Simulation summary

| compound | symmetry | method | remark | result |
|---|---|---|---|---|
| Lu$_2$CdS$_4$ thiospinel | - | r2SCAN meta-GGA | - | unit cell volume 1359 Å³; number of formula units Z 8; volume per atom 24.26 Å³ |
| KAuO$_2$ (potassium aurate) | Cmcm, #63 | r2SCAN meta-GGA | - | volume of the unit cell 305.1 Å³; number of formula units Z 4 |
| L12 Pd3Pt | Pm-3m | DFT (PBEsol) | - | unit cell volume 58.45 Å³; number of atoms in the cell 4; volume per atom 14.61 Å³ |
| CsSnI$_3$ (cesium tin iodide) | Pnma, #62 | DFT (PBEsol) | it relaxed far from the starting structure | unit cell volume (Z = 4) 899.8 Å³; volume per atom 44.99 Å³ |
| SbTe | P-3m1, #164 | rVV10 | - | cell volume V (12 atoms) 406.6 Å³ |
| La$_2$Ti$_4$PdRh$_3$ | Amm2, #38 | HSE06 hybrid DFT | - | unit-cell volume 400.0 Å³; number of atoms in the cell 20 |
| Sn$_5$Ge$_3$O$_8$ | P4mm, #99 | rev-vdW-DF2 | - | unit-cell volume 264.2 Å³; number of atoms in the cell 16; volume per atom 16.51 Å³ |
| InSn2Bi | I-42d | r2SCAN+rVV10 | - | unit cell volume 591.4 Å³; number of formula units Z 4; volume per atom 36.96 Å³ |
| In$_6$P$_3$Sb$_2$As | C2/m, #12 | DFT-LDA | - | volume of the unit cell (Z = 2) 543.0 Å³; volume per atom 22.63 Å³ |
| YNiSn | Pnma | r2SCAN+rVV10 | - | volume of the unit cell (Z = 4) 240.1 Å³ |
| HfPd$_5$Cu$_2$ | I4/mmm, #139 | r2SCAN meta-GGA | - | volume of the conventional unit cell 232.4 Å³; number of atoms in the cell 16 |
| Ta4CuNi2 | Cmmm | HSE06 hybrid DFT | - | unit cell volume (Z = 2) 207.2 Å³ |
| MnBe$_2$P$_2$ | P-3m1, #164 | r2SCANh | - | unit cell volume 69.85 Å³; number of atoms in the cell 5; volume per atom 13.97 Å³ |
| sphalerite (zinc sulfide) | - | DFT (PBEsol) | - | cell volume V 153.9 Å³; number of atoms in the cell 8; volume per atom 19.24 Å³ |
| Mn$_6$GeSi | P4/mmm, #123 | r2SCAN meta-GGA | - | unit cell volume 99.44 Å³; number of formula units Z 1 |
| LaBiTe$_3$ | Cmcm, #63 | MACE-MPA-0 (machine-learned potential) | - | unit cell volume (20 atoms) 702.0 Å³ |
| Al$_2$In$_2$PAs$_3$ | Amm2, #38 | DFT-LDA | - | cell volume 386.1 Å³; number of formula units Z 2 |
| HfZr$_3$O$_8$ | P-4m2, #115 | DFT (PBEsol) | - | cell volume V 132.5 Å³; number of formula units Z 1; volume per atom 11.04 Å³ |
| Pt$_2$SiGe | Pmc2$_1$, #26 | DFT (PBE) | - | cell volume (8 atoms) 129.3 Å³ |
| C22H12Te4 | P-1 | vdW-DF2 | doubtful: it relaxed to a cell whose proportions differ from the given one's by over 8% | volume of the unit cell 1060 Å³; number of formula units Z 2 |
| Sc$_4$ZrTaCo$_6$ | I4/mmm, #139 | DFT (PBEsol) | - | volume of the unit cell 354.1 Å³; number of formula units Z 2 |
| Sc5Zr3N8 | R-3m | r2SCAN meta-GGA | - | cell volume (hexagonal axes) 557.8 Å³; number of atoms in the cell 48 |
| RbLi2P | Pmmn, No. 59 | r2SCAN+rVV10 | - | volume of the conventional unit cell (Z = 2) 184.5 Å³ |
| Ru2AgGa4 | I4/mmm | PET-OMat-S (machine-learned potential) | - | unit cell volume 227.5 Å³; number of formula units Z 2 |
| RbLiH2Br2Cl2 | C2 | r2SCAN meta-GGA | - | unit cell volume (16 atoms) 404.3 Å³ |
| YTa$_2$B$_6$ | P6/mmm, #191 | DFT (PBE) | - | unit cell volume (Z = 1) 89.73 Å³ |
| GeW$_2$O$_6$ | P4$_2$/mnm, #136 | r2SCAN+U | - | volume of the unit cell 194.8 Å³; number of formula units Z 2 |
| Ti$_2$GaB$_6$ | R-3m, #166 | r2SCAN+rVV10 | - | unit cell volume (hexagonal axes, 27 atoms) 234.5 Å³ |
| ZrPd2 | I4/mmm | MACE-MPA-0 (machine-learned potential) | - | unit cell volume 106.8 Å³; number of formula units Z 2; volume per atom 17.79 Å³ |
| TlSnSbSe$_3$ | C2/m, #12 | r2SCAN+rVV10 | - | unit cell volume (24 atoms) 659.5 Å³; volume per atom 27.48 Å³ |
| MgCuO2 | Pmn21, No. 31 | DFT (PBEsol) | - | volume of the unit cell 92.13 Å³; number of formula units Z 2 |
| CsRbLi$_2$Te$_2$ | P4mm, #99 | PET-OMAD-S (machine-learned potential) | - | unit cell volume (6 atoms) 196.4 Å³; volume per atom 32.73 Å³ |